DFT results

YScO₃ (space group R3c) by r2SCAN+D3(BJ) => unit cell volume (hexagonal axes, 30 atoms) 381.2 Å³, volume per atom 12.71 Å³
Hf₄Sb₂AsP (space group P-3m1) by r2SCAN => unit cell volume 168.7 Å³, number of formula units Z 1, volume per atom 21.09 Å³